First-principles data

[r2SCAN + spin-orbit coupling] Ba2O2Sb2Se3 in C2/m (remark: The undoped crystal's own electrons and holes change the coefficient by 10 μV/K or more up to 10¹⁸ per cm³ at 900 K, and the second set's often at heavier doping and lower temperature too. Those values hang on the gap, and on giving electrons and holes the same relaxation time. r2SCAN usually makes a gap too narrow. HSE06 gives these bands a gap of 1.39 eV): Seebeck coefficient along the maximum-conductivity direction at zero doping and T = 600 K = -575 uV/K, Seebeck coefficient along the maximum-conductivity direction at zero doping and T = 900 K = -366 uV/K, Seebeck coefficient S of the undoped material at 600 K along the axis of second-highest conductivity = 914 uV/K, Seebeck coefficient S of the undoped material at 900 K along the axis of second-highest conductivity = 696 uV/K, 600 K undoped thermopower along the axis of third-highest σ = 764 uV/K, 900 K undoped thermopower along the axis of third-highest σ = 588 uV/K